{"compound": "monoclinic CaIn2I4", "space_group": "C2/m", "method": "r2SCAN+rVV10", "density of states effective mass for electrons [m0]": 1.7, "N_C (300 K) [cm⁻³]": 5.4e+19, "splitting between the lowest and second-lowest conduction bands [eV]": 0.04, "valence-band hole effective mass [m0]": 1.6, "hole DOS effective mass [m0]": 1.6, "valence-band effective DOS at room temperature [cm⁻³]": 5.3e+19}